r2SCAN+U gives rhombohedral MnSO3 [R-3] a shear modulus of elasticity of 27.1 GPa, an elastic modulus of 71.8 GPa, a lateral contraction ratio ν of 0.32, a density of 3.46 g/cm3, a K of 68.1 GPa and a universal anisotropy index A^U of 0.91. In the lab, MnSO3 (phase not stated) shows a density of 4 g/cm³ (298 K).
DFT (r2SCAN) gives hexagonal YBa3B9O18 [P63/m] a shear modulus of elasticity of 30.8 GPa, an elastic modulus of 78.4 GPa, a lateral contraction ratio ν of 0.27, a density of 3.87 g/cm3, a K of 48.9 GPa and a universal anisotropy index A^U of 1.8. Experimentally, it has a density of 3.89 g/cm³ (calculated from X-ray cell).
r2SCAN+rVV10 gives C18H12N2O4 [P-1] a shear modulus of elasticity of 5.9 GPa, an elastic modulus of 15.3 GPa, a lateral contraction ratio ν of 0.29, a density of 1.47 g/cm3, a K of 9.7 GPa and a universal anisotropy index A^U of 4.6.
r2SCAN+U predicts that K2Zr2O5 [Pnna] has a shear modulus of elasticity of 43 GPa and an elastic modulus of 110 GPa.